DFT results

strontium tin sulfide (SrSn2S4) (Pnma) / r2SCAN+rVV10 (remark: has imaginary modes; without LO-TO splitting) / highest optical phonon frequency at Γ: 366 1/cm